Formula & Space group & Theory & Remark & net magnetic moment μ [Bohr magnetons per atom] \\
\hline
rutile SnO2 & P42/mnm & HSE06 & - & 0.00 \\
La$_{4}$CoAl & #11 & r2SCAN & - & 0.07 \\
KCe$_{2}$Cl$_{6}$ & #15 & r²SCAN+U & - & 0.00 \\
K4Ce3ZrS8 & R-3m & r²SCAN+rVV10 & - & 0.25 \\
CaCu$_{2}$F$_{6}$ & #12 & r2SCAN & - & 0.00 \\
AgCu2F5 & Cmcm & r2SCAN & - & 0.00 \\
Ru$_{3}$CoNi$_{4}$ & #123 & PBEsol & - & 0.32 \\
NaScPuBr$_{6}$ & #163 & r²SCAN+U & - & 0.67 \\
TaMo$_{2}$O$_{6}$ & #102 & r²SCAN+U & - & 0.00 \\
MoVS2Se2 & P-6m2 & r²SCAN+D3(BJ) & - & 0.16 \\
NiBeSi & #129 & r2SCAN & the magnetic order is undecided & 0.04 \\
Sc2Sn3N4 & P21/m & r²SCAN+rVV10 & - & 0.00 \\